- Pt2Cu2Al in I4/mmm: r2SCAN total magnetic moment 0.00 μB per formula unit
- Zr5Ge3 in Pnma: r2SCAN total magnetic moment 0.00 μB per formula unit